Simulation summary

Task: estimate the r2SCAN result for a HfGe/diamond(111) Schottky junction.
Answer: specific interface energy γi 3.16 J/m²

Task: estimate the HSE06 with r2SCAN's spin-orbit shift result for a vertical CdPSe3/In2Se3-tet heterostructure of monolayers.
Answer: calculated band gap Eg of the bottom layer 1.504 eV and calculated band gap Eg of the top layer 2.368 eV

Task: estimate the r2SCAN result for Ti3InN (Cmmm).
Answer: number of electrons in occupied 2p states per N atom 4.1 and EF-referenced center of mass of the occupied N 2p partial DOS -5.53 eV

Task: estimate the PBEsol+DMFT result for AsNbPTa (Pmm2).
Answer: largest long-lived d-shell local moment in the paramagnetic state 0.061 μB, largest instantaneous d-shell moment m_inst 1.726 μB and mass enhancement factor 1.044

Task: estimate the SCAN result for the point defect Mn_P in wurtzite-derived Mg2N3P (1 in 6).
Answer: net spin magnetic moment per cell 2 μB and largest local spin magnetic moment μ_spin 1.767 μB

Q: What does HSE06 give for Ag3NaS2 (Fd-3m)?
A: The calculated Eg is 1.95 eV.

Q: What does r2SCAN give for H7TaYb (P2_1/m)?
A: The abs. cross section per particle volume (small sphere in water, 400–700 nm) is 5.2 μm²/μm³ and the abs. cross section per particle volume (small sphere in water, 700–1350 nm) is 6.0 μm²/μm³.

Q: What does r2SCAN with HSE06 band edges give for the point defect F_O in Ca2O7Ta2 (C2/m) (site 8j at 0.23 0.16 0.21, in the growth that favours it most)?
A: The energy of defect formation with the Fermi level at the gap centre is -0.12 eV.

Task: estimate the r2SCAN+rVV10 result for HI2Rb3 (P-3m1).
Answer: energy spacing of the two uppermost valence bands 0.96 eV

Task: estimate the DD-RSH-CAM result for Tm on K's site in K3OI (Pm-3m) (remark: further charges may be stable; 4f levels left out).
Answer: (2+/+) charge transition level above the VBM 2.84 eV, (2+/+) charge transition level below the CBM 1.40 eV, (+/0) charge transition level above the VBM 3.11 eV and (+/0) charge transition level below the CBM 1.12 eV

Q: What does r2SCAN give for B6Ba6O18SrZr (R-3) (at 300 K)?
A: The median mean free path Λ of thermal energy carriers is 24 nm, the median speed of heat-carrying phonons is 2.3 km s⁻¹ and the median phonon scattering time for heat-carrying modes is 8.5 ps.

Q: What does AM05 give for Al2InSb3 (Imm2)?
A: The calculated Eg is 0.75 eV.

Task: estimate the r2SCAN result for CuRh5Sc2Si2 (P4/mbm).
Answer: mean Bader charge on scandium atoms 1.67 e, mean Bader charge on rhodium atoms -0.98 e, mean Bader charge on copper atoms 0.05 e and mean Bader charge on silicon atoms 0.76 e

Q: What does SevenNet-0 (machine-learned potential) give for Cu2LuScSi2 (P-6m2) (2 + 2 superlattice)?
A: The mean atomic volume is 16.7 A^3/atom.

Task: estimate the r2SCAN+rVV10 result for Cl6LiPbTl (P-31c).
Answer: me* 1.90 m_e

Q: What does HSE06 give for AgMgNaS4Sn (I-4)?
A: The calculated Eg is 2.61 eV.